Computed values

monoclinic Sc3Pd7 in C2/m
functional: DFT (r2SCAN)
DOS(EF): 0.35 per eV per atom

tetragonal Ir3ZnGa2 in P4/mmm
functional: DFT (r2SCAN)
DOS(EF): 0.17 per eV per atom

tetragonal Y2TiIr4P3 in P-4m2
functional: DFT (r2SCAN)
DOS(EF): 0.59 per eV per atom

tetragonal Hf4InGe7 in I-4m2
functional: DFT (r2SCAN)
DOS(EF): 0.24 per eV per atom

rhombohedral SrCaPdAl in R3m
functional: r2SCAN+rVV10
DOS(EF): 0.72 per eV per atom

hexagonal BaLaSe2 in P63/mmc
functional: r2SCAN+rVV10
DOS(EF): 0.50 per eV per atom

tetragonal Ca2IrAgN in P4/mmm
functional: DFT (r2SCAN)
DOS(EF): 0.37 per eV per atom

Zr10Ga6C in P-31m
functional: DFT (r2SCAN)
DOS(EF): 0.75 per eV per atom